r2SCAN+U run on CaCoSi₄O₁₀ (No. 68), T = 300 K finished: isochoric volumetric heat capacity = 2.10 MJ/(m³ K)
DFT-r2SCAN run on Sr₂GaTaO₆ (No. 87), T = 600 K finished: isochoric volumetric heat capacity = 3.17 MJ/(m³ K)
DFT-r2SCAN run on Cs₃(B₁₂H₁₂)I (No. 166), T = 300 K finished: isochoric volumetric heat capacity = 1.25 MJ/(m³ K), heat-capacity-weighted anharmonic phonon linewidth as a percentage of frequency = 7.4
DFT-r2SCAN run on BaSO₄ (No. 62), T = 300 K finished: isochoric volumetric heat capacity = 1.93 MJ/(m³ K)